Computed values

crystal, symmetry, method, "speed of sound (shear waves, polycrystal) [km/s]", Debye temperature ΘD from the average sound velocity [K]
Eu3ScPt4, P4/mmm, DFT-r2SCAN, 1.603, 192.9